Calculated properties

* monoclinic CsPuF₅ (C2/c, No. 15): r2SCAN+U magnetization 0.25 T
* hexagonal C40 titanium disilicide(213̄1) surface: r2SCAN surface energy γ 1.86 J/m²
* trigonal Sb₄SiTe₇ (P3̄m1, No. 164), n-type conduction: r2SCAN + spin-orbit coupling (remark: The undoped crystal's own electrons and holes change the coefficient by 10 μV/K or more up to 10¹⁹ per cm³ at 300 K, up to 10¹⁹ at 600 K and up to 10²⁰ at 900 K, and the second set's often at heavier doping and lower temperature too. Those values, of which some even have their sign reversed, hang on the gap, and on giving electrons and holes the same relaxation time. r2SCAN usually makes a gap too narrow. HSE06 gives these bands a gap of 0.08 eV) thermopower S with 1e+19 carriers/cm³ at room temperature -133 μV/K, thermopower S with 1e+20 carriers/cm³ at room temperature -61 μV/K
* orthorhombic Ca₄PtGa₃ (Pmm2, No. 25): r2SCAN interband part of Im ε(ω) at a photon energy of 3 eV 7.8, interband part of Im ε(ω) at a photon energy of 5 eV 5.1
* orthorhombic Ba₂CdSe₃ (Pnma, No. 62): r2SCAN+rVV10 total magnetic moment per atom 0.00 μB per atom
* orthorhombic TaWMo₂C₄ (Pmm2, No. 25): PBEsol θD from the mean sound velocity 655.7 K
* orthorhombic SrAl₂S₄ (strontium thioaluminate) (Fddd, No. 70): r2SCAN Fröhlich α (electrons) 1.92, electron polaron binding energy 73 meV, electron polaron effective mass 1.1 mₑ, hole Fröhlich parameter αh 2.36, binding energy of the hole polaron 92 meV, hole polaron effective mass 2.0 mₑ
* monoclinic YNi₃P₂ (C2/m, No. 12): r2SCAN ρλ product along the least favorable axis 19.0 ×10⁻¹⁶ Ω m²
* Sr3Cu2Zn2As4 (P-3m1), at 300 K: r2SCAN frequency at 50% cumulative lattice thermal conductivity for 100 nm grains 65 cm⁻¹, frequency at 90% cumulative lattice thermal conductivity for 100 nm grains 135 cm⁻¹
* a-ZrO₂–MoTi interface: r2SCAN with HSE06 band edges (remark: a learned potential made the glass; doubtful) φBp 4.069 eV
* X2 phase yttrium orthosilicate, point defect Bi_Si: r2SCAN, against HSE06's band edges acceptor CTL w.r.t. VBM 2.82 eV, energy separation between the deepest defect level and the nearest band edge 2.82 eV, defect PL peak position 2.48 eV, classical barrier for nonradiative carrier capture 1.27 eV
* monoclinic Tl₂PbI₄ (C2/m, No. 12): MN12-SX theoretical band gap 2.87 eV